Simulation summary

YMoGe₃ in P6₃/mmc
functional: r2SCAN meta-GGA
ε2 at 3 eV excluding the intraband (Drude) term: 27
ε2 at 5 eV excluding the intraband (Drude) term: 11

(110)-oriented L12 Mn₃Sb surface
functional: r2SCAN meta-GGA
surface energy: 1.1 J/m2

FeCoPtAu₅ in Pmm2
functional: GGA-PBEsol
magnetization M: 0.6 μB per atom

MgPdAu₆ in I4/mmm, -2.4% biaxial strain in the (001) plane, other dimensions held
functional: DFT-LDA
electronic density of states near the Fermi level (within about 0.2 eV): 0.296 states/eV per atom